First-principles data

formula  space group  system  functional  result
CaNiPuS3  Cmcm, no. 63  -  HSE06 hybrid DFT  theoretical electronic band gap 1.15 eV
CuPtSbS2  Cmc21  -  r2SCAN meta-GGA  intensity reflection coefficient at 450 nm 37 %; intensity reflection coefficient at 550 nm 40 %; intensity reflection coefficient at 633 nm 43 %; intensity reflection coefficient at 650 nm 44 %
CoO12P3TiZn  R3c, no. 161  -  r²SCAN+U  me* (DOS) 33 m_0; CB effective density of states at 300 K 4.7e+21 cm⁻³; gap to the next-higher conduction band in the same spin channel 0.00 eV; hole effective mass mp* 2.8 m_0; hole density-of-states effective mass 3.1 m_0; 300 K effective density of valence-band states NV 1.3e+20 cm⁻³
ordered Mg0.75Zn0.25O  P4/mmm, no. 123  (110) surface plane, Mg3ZnO4-terminated, with Mg3ZnO4 beneath, from the bulk band edges  r2SCAN meta-GGA  valence band maximum below the vacuum level 4.68 eV